Simulation summary

Task: estimate the r²SCAN+rVV10 result for tetragonal CsSH (space group No. 87).
Answer: net magnetic moment per f.u. 0.00 μB

Q: What does r²SCAN give for Co3Zn (space group Pm-3m)?
A: The net magnetic moment per f.u. is 5.26 μB.

Q: What does LDA give for tetragonal CuCrTe2 (space group No. 115) (remark: another spin order may be lower)?
A: The net magnetic moment per f.u. is 3.0 μB.

Q: What does r²SCAN give for monoclinic TaCr2S6 (space group No. 12) (remark: other calculations of this phase find no net moment)?
A: The net magnetic moment per f.u. is 5.13 μB.

Task: estimate the r²SCAN result for rhombohedral Sr3Mn10O17 (space group No. 166) (remark: another spin order may be lower).
Answer: net magnetic moment per f.u. 42.0 μB

Task: estimate the HSE06 result for Bi12RuO20 (space group I23).
Answer: net magnetic moment per f.u. 0.00 μB

Q: What does r²SCAN give for orthorhombic Zr7Co2Pd2 (space group No. 44)?
A: The net magnetic moment per f.u. is 0.00 μB.

Task: estimate the r²SCAN+U result for CoMn2ReO6 (space group P1).
Answer: net magnetic moment per f.u. 2.0 μB

Task: estimate the r²SCAN result for B2 CoFe (space group No. 221).
Answer: net magnetic moment per f.u. 4.81 μB

Q: What does r²SCAN give for tetragonal ScNi2Cu2 (space group No. 139)?
A: The net magnetic moment per f.u. is 0.00 μB.

Q: What does HSE06 give for monoclinic CsHgSF (space group No. 12)?
A: The net magnetic moment per f.u. is 0.00 μB.

Task: estimate the r²SCAN result for monoclinic K4ZnO2(O2) (space group No. 12).
Answer: net magnetic moment per f.u. 0.00 μB

Task: estimate the r²SCAN result for monoclinic Ni7Al3 (space group No. 12).
Answer: net magnetic moment per f.u. 0.00 μB

Task: estimate the r²SCAN+rVV10 result for CaSnSeS (space group R3m).
Answer: net magnetic moment per f.u. 0.00 μB

Task: estimate the r²SCAN+rVV10 result for monoclinic BiSc2Se3I3 (space group No. 11).
Answer: net magnetic moment per f.u. 0.00 μB

Task: estimate the r²SCAN result for marcasite-type RuP2.
Answer: net magnetic moment per f.u. 0.00 μB